Computed values

| Crystal | Space group | Method | Result |
|---|---|---|---|
| BaZrAg2Sb4 | P4mm | PET-OMAD-S (machine-learned potential) | cell volume (8 atoms) 202.1 Å³; volume per atom 25.26 Å³ |
| Cu2InScO4 | P-31m | CHGNet 0.3.0+D3(BJ) (machine-learned potential) | volume of the conventional unit cell 316.6 Å³; number of formula units Z 3; volume per atom 13.19 Å³ |
| Al2Te3 (dialuminum tritelluride) | I4_1md | WC | cell volume V (Z = 4) 692.1 Å³ |
| Ba3Sr5Sn16 | Pm | DFT-HSE06 | cell volume 838.2 Å³; number of formula units Z 1 |
| Mg4Te3Se | Pm-3m | DFT-r2SCAN | cell volume V 199.6 Å³; number of formula units Z 1; volume per atom 24.96 Å³ |
| InGa4Bi5 | I-4m2 | DFT-HSE06 | volume of the unit cell (20 atoms) 665.9 Å³; volume per atom 33.30 Å³ |
| MoAu | R-3m | DFT-PBE | cell volume V (hexagonal axes) 101.3 Å³; number of atoms in the cell 6; volume per atom 16.88 Å³ |
| BaFeCoP2O8 | R3 | DFT-PBEsol | unit-cell volume (hexagonal axes, 39 atoms) 465.3 Å³ |
| Al | Fm-3m | PET-MAD-S 1.6 (machine-learned potential) | volume of the conventional unit cell (4 atoms) 63.72 Å³ |
| In2GaTe2Se | Immm | DFT-r2SCAN | unit-cell volume 325.1 Å³; number of formula units Z 2; volume per atom 27.09 Å³ |
| Cu | Fm-3m | DFT-PBE | cell volume V (4 atoms) 47.63 Å³ |
| Cd2AlIn3O8 | R-3m | DFT-HSE06 | unit-cell volume (hexagonal axes) 544.0 Å³; number of formula units Z 3; volume per atom 12.95 Å³ |
| B20 PtAl | P2_13 | EAM (force field) | volume of the unit cell 122.4 Å³; number of atoms in the cell 8; volume per atom 15.31 Å³ |
| ZnSnP2 (zinc tin diphosphide) | Fdd2 | DFT-r2SCAN | unit cell volume (32 atoms) 722.2 Å³ |
| TlGaO2 | Ima2 | DFT-HSE06 | unit cell volume (Z = 4) 254.7 Å³ |
| Ti7Te | Fm-3m | DFT-PBEsol | conventional cell volume 537.1 Å³; number of atoms in the cell 32 |
| Ba4InO | I41/a | DFT-PBEsol | volume of the conventional unit cell (24 atoms) 1009 Å³; volume per atom 42.02 Å³ |
| Fe2CoPdB4 | Pm | PET-OMat-S (machine-learned potential) | cell volume V 68.40 Å³; number of atoms in the cell 8 |
| MoCl6 | P-31m | PET-OMAD-S+D3(BJ) (machine-learned potential) | unit-cell volume (7 atoms) 157.2 Å³ |
| stannite Cu2ZnSiTe4 | - | DFT (LDA) | cell volume 407.8 Å³; number of atoms in the cell 16 |
| RuSnPb7 | P-6 | DFT-r2SCAN | volume of the conventional unit cell 253.1 Å³; number of formula units Z 1; volume per atom 28.12 Å³ |
| InCuAsO4 | I-4 | DFT-PBEsol | unit cell volume (Z = 2) 196.4 Å³ |
| U3Hf4P8 | R-3m | DFT-r2SCAN | cell volume (hexagonal axes) 941.9 Å³; number of formula units Z 3 |
| Ti4GaC2S | P-6m2 | DFT-HSE06 | volume of the conventional unit cell (Z = 1) 103.0 Å³ |
| LaInSiSn | Pmmm | r2SCAN+SOC | cell volume 99.78 Å³; number of formula units Z 1 |
| CaFeO2I | C2/m | r2SCAN+U | cell volume (20 atoms) 424.8 Å³ |
| Sr2Ag6AlGa3 | P-6m2 | DFT-r2SCAN | unit cell volume 248.8 Å³; number of formula units Z 1 |
| MoRh | R-3m | DFT-PBEsol | unit-cell volume (hexagonal axes) 86.12 Å³; number of atoms in the cell 6 |
| TaCuSn2 | P4/nmm | DFT-r2SCAN | volume of the conventional unit cell 148.4 Å³; number of formula units Z 2 |
| Er2CoAl3 | P6_3/mmc | DFT-r2SCAN | unit cell volume 219.2 Å³; number of formula units Z 2 |
| InSeO3F | P2_1/m | DFT-PBEsol | volume of the unit cell (12 atoms) 179.1 Å³ |
| NaTlSb2Te4 | C2/m | PET-OMAD-S (machine-learned potential) | cell volume (16 atoms) 507.1 Å³ |